Calculated properties

compound; symmetry; theory; unscreened plasma energy of the conduction electrons [eV]; lowest plasmon frequency [eV]; optical transparency window width ΔE above the plasmon [eV]; solar-weighted absorptance of an optically thick sample [%]; visible light transmission (VLT) through a 10 nm film [%]; average interband contribution to Im(ε) in the 800–2500 nm range
CaO6OsRa2; Fm-3m; r2SCAN meta-GGA; 0.77; 0.79; 0.26; 79; 84; 1.8